Ir3PbB [R-3m] / MACE-MPA-0 (machine-learned potential) / unit cell volume (hexagonal axes, Z = 6): 453.5 Å³
InCu$_{2}$NaI$_{6}$ [R3] / r²SCAN+rVV10 / unit cell volume (hexagonal axes): 996.3 Å³ / number of formula units Z: 3
Rb2Ni3F8 [C2/m] / r²SCAN+U / unit cell volume (26 atoms): 412.4 Å³
Pb4S3Te [Cm] / LDA (remark: doubtful) / unit cell volume: 529.9 Å³ / number of formula units Z: 2
Ga$_{2}$Sr$_{3}$O$_{6}$ [Cmc2$_{1}$] / r²SCAN / volume of the conventional unit cell: 660.4 Å³ / number of formula units Z: 4
Mg$_{2}$CaBa$_{3}$ [P4/mmm] / r²SCAN+SOC / conventional cell volume: 277.6 Å³ / number of formula units Z: 1 / volume per atom: 46.27 Å³
SnNaKTe$_{5}$ [I4/mcm] / r²SCAN / volume of the unit cell (Z = 4): 1105 Å³ / volume per atom: 34.52 Å³
PtMgLiSb [F$\bar{4}$3m] / PBEsol / cell volume V: 269.5 Å³ / number of formula units Z: 4
LiK$_{2}$Rb$_{3}$Sb$_{2}$ [R$\bar{3}$m] / r²SCAN / unit cell volume (hexagonal axes, 24 atoms): 954.4 Å³
NiHfSi$_{3}$ [Cmmm] / PET-OMat-S (machine-learned potential) / unit-cell volume (Z = 4): 297.7 Å³ / volume per atom: 14.89 Å³
AuBa$_{3}$ [R$\bar{3}$m] / r²SCAN / unit cell volume (hexagonal axes): 661.3 Å³ / number of atoms in the cell: 12
Zr$_{2}$LaKO$_{6}$ [Imm2] / PBE / unit cell volume (20 atoms): 284.1 Å³ / volume per atom: 14.20 Å³
In$_{2}$CO [P3m1] / MACE-MPA-0 (machine-learned potential) / unit-cell volume (4 atoms): 67.13 Å³
CuAg$_{2}$PSe$_{4}$ [C2] / PET-OMat-S+D3(BJ) (machine-learned potential) / unit cell volume (Z = 2): 365.1 Å³
α-OsP4 [P21/c] / r²SCAN+rVV10 / volume of the unit cell (10 atoms): 154.3 Å³
Ga3Sn [Pm-3m] / r²SCAN / cell volume: 82.00 Å³ / number of formula units Z: 1
NbHf$_{3}$O$_{8}$ [Pm$\bar{3}$m] / PBEsol / cell volume V: 125.3 Å³ / number of formula units Z: 1 / volume per atom: 10.44 Å³
MnIn$_{3}$Cd$_{2}$S$_{8}$ [R$\bar{3}$m] / SevenNet-l3i5 (machine-learned potential) / conventional cell volume (hexagonal axes): 966.5 Å³ / number of atoms in the cell: 42
TiSiAs [P4/nmm] / r²SCAN / volume of the unit cell: 94.26 Å³ / number of formula units Z: 2 / volume per atom: 15.71 Å³
Sn6Se5S [P-62m] / r²SCAN / unit cell volume (Z = 1): 327.1 Å³
PtRh$_{2}$LaB [P4/mmm] / PBEsol / unit-cell volume: 77.48 Å³ / number of atoms in the cell: 5
Mo$_{5}$Nb [P2/m] / HSE06 / conventional cell volume: 94.50 Å³ / number of formula units Z: 1
Al$_{2}$Ga$_{2}$AsSb$_{3}$ [Cm] / PBEsol / cell volume V: 436.0 Å³ / number of formula units Z: 2
CuZrMg$_{2}$ [P4/mmm] / EAM (force field) / unit-cell volume: 76.76 Å³ / number of atoms in the cell: 4 / volume per atom: 19.19 Å³
Ba2PbO4 [Pbam] / r²SCAN+D3(BJ) / volume of the conventional unit cell (14 atoms): 248.0 Å³
Fe4Al3Si [P4/mmm] / PBEsol / volume of the conventional unit cell: 89.04 Å³ / number of formula units Z: 1
AlZr [Pnma] / rMS-RPBEl / unit-cell volume (8 atoms): 156.5 Å³ / volume per atom: 19.57 Å³
CuAsO$_{2}$ [P$\bar{1}$] / r²SCAN+D3(BJ) / cell volume V: 109.6 Å³ / number of atoms in the cell: 8 / volume per atom: 13.69 Å³
PrCrO$_{4}$ (praseodymium chromate(V)) [I4$_{1}$/amd] / PBEsol / cell volume (24 atoms): 328.8 Å³
PtSiS [P2$_{1}$3] / optB86b-vdW / volume of the unit cell (12 atoms): 196.8 Å³
Al$_{4}$In$_{8}$P$_{6}$Sb$_{5}$As [Cm] / r²SCAN / cell volume (Z = 2): 1332 Å³ / volume per atom: 27.76 Å³
Al$_{4}$CuPdY$_{2}$ [Amm2] / PBEsol / unit cell volume (16 atoms): 289.9 Å³ / volume per atom: 18.12 Å³